First-principles data

Within DFT-r2SCAN, hexagonal Li2ZnGe (space group P63/mmc) is found to have a total spin moment of 0.00 μB/formula unit.
monoclinic Cr4Fe (space group C2/m) was studied in TM (remark: other calculations of this phase find no net moment), where its total spin moment equals 1.88 μB/formula unit.
Within DFT-r2SCAN, TiC6 (space group P6/mmm) is found to have a total spin moment of 0.00 μB/formula unit.
hexagonal ZrRuSb (space group P-62m) was studied in DFT-r2SCAN, where its total spin moment equals 0.00 μB/formula unit.
Within DFT-r2SCAN, KHfON (space group P4/nmm) is found to have a total spin moment of 0.00 μB/formula unit.
Within DFT-r2SCAN, orthorhombic Sc3Pt4In (space group Pmma) is found to have a total spin moment of 0.00 μB/formula unit.
Within DFT-PBEsol, hexagonal NaAu (space group P63/mmc) is found to have a total spin moment of 0.00 μB/formula unit.
tetragonal WFePtNi (space group P4mm) was studied in DFT-PBEsol (remark: another spin order may be lower), where its total spin moment equals 3.31 μB/formula unit.
Within DFT-r2SCAN, tetragonal Si2BAs (space group I-42d) is found to have a total spin moment of 0.00 μB/formula unit.
orthorhombic AlO(OH) (space group Pmn21) was studied in HSE06+D3, where its total spin moment equals 0.00 μB/formula unit.
CaCeS2 (space group R-3m) was studied in DFT-PBE, where its total spin moment equals 0.00 μB/formula unit.
rhombohedral CaOs2O6 (space group R32) was studied in DFT-r2SCAN, where its total spin moment equals 0.00 μB/formula unit.
Within r²SCAN-L, orthorhombic ZrFe3Co2 (space group Imm2) is found to have a total spin moment of 9.63 μB/formula unit.
Within DFT-r2SCAN, orthorhombic ErNiAl4 (space group Cmcm) (remark: 4f moments left out) is found to have a total spin moment of 0.00 μB/formula unit.
monoclinic LiAlB4C4 (space group P21/c) was studied in DFT-r2SCAN, where its total spin moment equals 0.00 μB/formula unit.
Within r²SCAN+rVV10, trigonal SrCa2Br6 (space group P321) is found to have a total spin moment of 0.00 μB/formula unit.
Within r²SCAN+U, Fe2O(SO4)2 (space group C2/m) is found to have a total spin moment of 0.00 μB/formula unit.
Y6Th2N7 (space group Fm-3m) was studied in r²SCAN+rVV10, where its total spin moment equals 0.00 μB/formula unit.
Within DFT-HSE06, orthorhombic Cu2Ga2Se3S (space group Fmm2) is found to have a total spin moment of 0.00 μB/formula unit.
Within DFT-HSE06, cubic NbMnCoTl (space group F-43m) (remark: not the ground state) is found to have a total spin moment of 4.17 μB/formula unit.
monoclinic Pb4CuO5 (space group C2/m) was studied in DFT-r2SCAN, where its total spin moment equals 0.00 μB/formula unit.
Within DFT-r2SCAN, monoclinic NiPdSi2 (space group P21/m) is found to have a total spin moment of 0.00 μB/formula unit.
orthorhombic ZnBe2S3 (space group Fdd2) was studied in DFT-r2SCAN, where its total spin moment equals 0.00 μB/formula unit.
monoclinic MnZrSe3 (space group P21/m) was studied in r²SCAN+rVV10, where its total spin moment equals 0.00 μB/formula unit.